DFT results

Q: What does DFT-PBEsol give for ScTiAs [P4/nmm, #129]?
A: The shear modulus is 66 GPa and the Young's modulus is 166 GPa.

Q: What does DFT-PBEsol give for Zr3Ni4 [I4/mmm]?
A: The density of states within about 0.2 eV of the Fermi energy is 0.803 states/eV per atom.

Q: What does DFT-PBEsol give for SnHgS₂ [C2, #5]?
A: The lowest zone-centre optic mode frequency (negative when imaginary) is 33.81 cm⁻¹.

Q: What does DFT (r2SCAN) give for scheelite dysprosium vanadate?
A: The vibrational frequency with the highest IR intensity is 750 cm⁻¹, the IR intensity of the most intense mode is 3384 km/mol, the summed IR intensity ΣI_IR is 6192 km/mol and the frequency of the highest polar LO mode is 920 cm⁻¹.

Q: What does GW (G0W0@r²SCAN) give for Bi2Se2S [R-3m]?
A: The computed direct band gap is 0.86 eV, the QP renormalization factor Z_VBM is 0.76 and the quasi-particle pole strength at the conduction band bottom is 0.79.

Experimentally, the interface of ZnTe with CdSe (zincblende) has a conduction band offset of 1.22 eV (in size, film, type II alignment, x-ray photoelectron spectroscopy).
Task: estimate the r²SCAN+rVV10 with dielectric-dependent hybrid r²SCAN band edges result for ZnTe (100)/cubic CdSe (100), lattice match 3 (remark: this method missed its lab check).
Answer: conduction band offset Ec(film) − Ec(substrate) 1.47 eV

Q: What does hybrid DFT (HSE06) give for Rb₂NaIrO₆ [Fm3̄m, #225]?
A: The computed band gap is 1.34 eV.

Q: What does DFT (r2SCAN) give for CoIr₂Ga₃ [P4/mmm, #123]?
A: The optical reflectivity R at 450 nm is 42 %, the optical reflectivity R at 550 nm is 48 %, the optical reflectivity R at 633 nm is 52 % and the optical reflectivity R at 650 nm is 53 %.

Q: What does DFT (r2SCAN) give for RbGd₂CuS₄ [Cmcm, #63]?
A: The density of states effective mass for electrons is 1.1 m0, the electron effective density of states (Nc) at 300 K is 2.7e+19 cm⁻³, the splitting between the lowest CB and the next like-spin CB is 0.00 eV, the hole eff. mass is 1.5 m0, the hole DOS effective mass is 1.9 m0 and the effective DOS Nv (T = 300 K) is 6.8e+19 cm⁻³.

Task: estimate the r²SCAN+rVV10 result for glassy Ge₀.₃₂Se₀.₆₈ (remark: a learned potential made the glass; this method failed its lab check; its conductivities tend to be low).
Answer: Allen-Feldman thermal conductivity at 600 K 0.154 W m-1 K-1

Task: estimate the r²SCAN+rVV10 result for Pt₂Te₃ [R3̄m, #166].
Answer: Pt RMS displacement per axis at 298 K 0.075 Å and Te RMS displacement per axis at 298 K 0.082 Å

Task: estimate the r²SCAN+rVV10 with HSE06 band edges result for WSSe on MoS2 (remark: this method failed a lab check: barrier for holes).
Answer: valence band offset Ev(bottom layer) − Ev(top layer) -0.980 eV

Task: estimate the r²SCAN shifted to the HSE06 gap result for CaLa₂ZrO₆ [R3̄, #148].
Answer: ordinary-ray index of refraction at a wavelength of 589 nm 2.05 and real part of the refractive index for E ∥ c at 589 nm 1.99

Q: What does r²SCAN+rVV10 give for nickel gallium sulfide (NiGa₂S₄) [P3̄m1, #164]?
A: The Ga quadrupolar coupling constant CQ (absolute value) is 29.1 MHz and the highest NQR transition frequency for Ga is 14.5 MHz.

Task: estimate the r²SCAN+rVV10 result for BaGa₂SnS₆ [C2/c, #15].
Answer: second-order elastic constant C11 84.4 GPa, second-order elastic constant C12 34.5 GPa, second-order elastic constant C13 36.6 GPa, second-order elastic constant C22 82.9 GPa, second-order elastic constant C23 38.8 GPa and second-order elastic constant C33 87.9 GPa

Task: estimate the PET-OMat-S+D3(BJ) (machine-learned potential) result for CsCl-type KH [Pm-3m] (-2.4% biaxial strain in the (001) plane).
Answer: lowest zone-centre optic mode frequency (negative when imaginary) 496.4 cm⁻¹

Task: estimate the DFT (r2SCAN) result for Sc₂MnNi₉ [P4/mmm, #123].
Answer: bulk elastic modulus 167 GPa

Q: What does DFT (r2SCAN) give for LuOF [P21/c]?
A: The occupation n_2p per F atom is 5.6 and the DOS-weighted average of E − E_VBM over occupied F 2p states is -4.21 eV.

Q: What does r²SCAN+rVV10 give for glassy Ti₀.₆₂Zr₀.₃₈O₂ (remark: a learned potential made the glass)?
A: The density is 4.59 g/cm^3.

Q: What does DFT (r2SCAN) give for La₃Rh₂Zn₂Si₄ [Immm, #71]?
A: The bulk elastic modulus is 104 GPa.

Q: What does hybrid DFT (HSE06) give for Cd₂BiSbO₆ [R3̄, #148] (in the unit cell of Zn₂BiSbO₆)?
A: The computed Eg (direct) is 3.515 eV.

Task: estimate the DFT (r2SCAN) result for K₂LiInP₂ [Cmce, #64].
Answer: average atomic basin volume of potassium from Bader analysis 22.8 Å3, average atomic basin volume of lithium from Bader analysis 3.9 Å3, average atomic basin volume of indium from Bader analysis 20.8 Å3 and average atomic basin volume of phosphorus from Bader analysis 39.6 Å3

Q: What does r²SCAN shifted to the HSE06 gap give for Li5ScO4 [P2/m]?
A: The refractive index n (λ → ∞) is 1.76, the clamped-ion dielectric permittivity ε(∞) is 3.09, the real refractive index (589 nm) is 1.78, the Δn(λ → ∞) is 0.046, the birefringence at 589 nm is 0.050 and the Abbe number is 46.

Q: What does DFT (r2SCAN) give for a neutral calcium-on-rubidium antisite in Rb₂CaMgBi₂ [P4̄m2, #115] (24 atoms per supercell)?
A: The computed largest energy gap near the Fermi level is 0.763 eV and the computed HOMO-LUMO gap is 0.000 eV.